Calculated properties

orthorhombic YZr2P3 [Immm] | DFT (r2SCAN) | plasma frequency 5.24 eV | rms Fermi velocity 7.84 ×10⁵ m/s | resistivity times mean free path 14.4 ×10⁻¹⁶ Ω m² | lowest plasma frequency 4.79 eV | highest plasma frequency 5.60 eV | resistivity times mean free path along best axis 12.7 ×10⁻¹⁶ Ω m²
orthorhombic SrPdPtGa5 [Imm2] | DFT (r2SCAN) (remark: metallic, and in good metals electrons carry most of the heat) | bulk over shear modulus 2.08 | longitudinal sound speed 4.07 km/s | transverse sound speed 2.20 km/s | mean sound speed 2.46 km/s | Debye temperature 275 K | minimum lattice thermal conductivity 0.67 W/(m K)